| Formula | Symmetry | System | Functional | Remark | Result |
|---|---|---|---|---|---|
| strontium zinc antimonide SrZn₂Sb₂ | P3̄m1 | antimony-on-zinc antisite, defect formation energy minimized over growth conditions | r²SCAN+rVV10 with HSE06 band edges | further charges may be stable | formation energy (charge +1, Fermi level at VBM) 1.48 eV |
| Y₃ZnAl₃Sn₂ intermetallic | P6̄2m | - | r2SCAN | - | average interband contribution to Im(ε) in the 800–2500 nm range 23 |
| calcium ruthenium oxide Ca₄Ru₂O₉ | P2₁/c | (001) facet, O termination above O and O, from the bulk band edges | r2SCAN | - | E_vac − E_CBM 4.21 eV |
| MgSi(BO3)2 | R-3 | at 600 K | r2SCAN | - | κ_L along a in a single 100 nm grain 11 W/(m K); single-grain lattice thermal conductivity κ_l (b axis, 100 nm grain) 11 W/(m K); grain-interior phonon thermal conductivity parallel to c at 100 nm grain size 5.8 W/(m K) |
| K₃(B₁₂H₁₂)Cl | R3̄m | - | r2SCAN | - | DOS-weighted average of E − E_VBM over occupied Cl 3p states -0.21 eV |
| Ga₂TeS₂(103) surface | I4₁md | - | r²SCAN+rVV10 | - | surface energy 0.71 J/m2 |
| yttrium nickel phosphide Y₆Ni₂₀P₁₃ | P6̄ | (101̄0) facet, Ni termination above NiP | r2SCAN | - | vacuum work function 4.14 eV |
| P4/nmm AcOBr(001) on Fd-3m Si(100) | - | - | r²SCAN+rVV10 with HSE06 band edges | - | barrier height for holes going from AcOBr to Si -2.78 eV; barrier height for electrons going from Si to AcOBr 1.29 eV |